GdInTeSe in R3m was studied in r2SCAN+rVV10, where its hole effective mass mh* in the (001) plane equals 0.38 mₑ and its mh* along c equals 0.16 mₑ.